First-principles data

According to r²SCAN, the (110) surface of Ta2MoMn (P4/mmm) (4.4 Å film) has a work function Φ of 4.62 eV.
According to r²SCAN+rVV10, a (100) slab of La₅ZnTe₄ (I4/m) (Te-terminated, with La beneath) has a work function Φ of 2.93 eV.
At the r²SCAN level, the (10-10) surface of YPt2B (P6222) (ending in half a plane of YB over 2 Pt) shows a work function Φ of 4.07 eV.
At the r²SCAN level, the (0001) surface of YSc6Zr (P-6m2) (ending in YSc3 over Sc3Zr) shows a work function Φ of 3.69 eV.
According to MS-PBEl, a (010) slab of YZr₅N₆ (C2/m) (4.9 Å slab) has a work function Φ of 2.72 eV.
According to r²SCAN, a (111) slab of Y₂SnSb (Cmcm) has a work function Φ of 3.89 eV.
At the r²SCAN level, a (100) slab of Zr₆Pd₇Al₁₆ (Fm-3m) (terminated by 4 Al, with Zr₄Pd₃ beneath) shows a work function Φ of 4.29 eV.
At the r²SCAN level, the (100) surface of Ni5O4(AsO4)2 (C2/m) shows a work function Φ of 8.32 eV.
According to r²SCAN, a (110) slab of CsCl-type CaPd (Pm-3m) (12.3 Å slab) has a work function Φ of 3.09 eV.
At the r²SCAN+rVV10 level, a (010) slab of AuIn₄S₃ (Pmmn) (terminated by a half-occupied layer of In, with S beneath) shows a work function Φ of 4.91 eV.
At the r²SCAN level, a (130) slab of Hf₃Ni₂Si₃ (Cmcm) (NM calculation) shows a work function Φ of 4.32 eV.
According to PBEsol, the (101) surface of Y3Ag2In (P4/mmm) (13.7 Å film) has a work function Φ of 3.46 eV.
At the r²SCAN level, a (110) slab of W₂Mo (Fmmm) shows a work function Φ of 4.27 eV.
At the r²SCAN level, the (101) surface of Ag6CrSiO8 (I41/amd) (ending in O over 2 O) shows a work function Φ of 6.23 eV.
At the r²SCAN level, a (10-11) slab of Ba₄Mn₃ScO₁₂ (R-3m) (Sc-terminated, with Ba beneath) shows a work function Φ of 2.18 eV.
At the r²SCAN level, a (10-10) slab of InTaSe₂ (P-6m2) (terminated by a half-occupied layer of InSe₂, with Ta beneath) shows a work function Φ of 4.63 eV.
At the r²SCAN level, a (001) slab of MgPt₅P (P4/mmm) shows a work function Φ of 5.38 eV.
At the r²SCAN+rVV10 level, a (010) slab of Y₄PTe₃ (Cmmm) (Y₂PTe-terminated, with Y beneath) shows a work function Φ of 2.89 eV.
According to r²SCAN, a (021) slab of LiNb₂O₅ (Cmcm) has a work function Φ of 2.25 eV.
At the r²SCAN level, the (0001) surface of Ba3CrN3 (P63/m) (8.1 Å film) shows a work function Φ of 2.24 eV.
According to HSE06, a (100) slab of Ti₂Ga₅ (P4/mbm) (13.6 Å slab) has a work function Φ of 3.91 eV.
According to HSE06, a (100) slab of LaCuAuGe₂ (I-4m2) (8.5 Å slab) has a work function Φ of 3.95 eV.
According to r²SCAN, a (10-12) slab of V₃MoN₄ (P6₃/mmc) has a work function Φ of 4.28 eV.
At the r²SCAN level, a (0001) slab of Mg₂InN (P6₃/mmc) (In-terminated, with Mg beneath) shows a work function Φ of 4.26 eV.